ZnInGa4 (C2/m) | DFT-r2SCAN | volume of the conventional unit cell: 464.6 Å³ | number of formula units Z: 4 | volume per atom: 19.36 Å³
CaLaAlO4 (I4mm) | DFT-r2SCAN | unit cell volume (14 atoms): 169.0 Å³
GaS (Pnnm) | DFT-r2SCAN | volume of the unit cell (Z = 4): 182.7 Å³ | volume per atom: 22.84 Å³
Ge3Si2 (Imm2) | GFN1-xTB (tight binding) | volume of the conventional unit cell (20 atoms): 467.5 Å³
Sr2Zn2In2CdGa3 (C2) | DFT-r2SCAN | cell volume V (Z = 2): 462.9 Å³
AlGeTe2 (R-3m) | DFT-r2SCAN | volume of the unit cell (hexagonal axes): 306.7 Å³ | number of atoms in the cell: 12 | volume per atom: 25.56 Å³
GdScO2 (R-3m) | MACE-MPA-0 (machine-learned potential) | cell volume (hexagonal axes, 12 atoms): 214.2 Å³
ZnHfTeO6 (P321) | r2SCANh | unit-cell volume (27 atoms): 310.0 Å³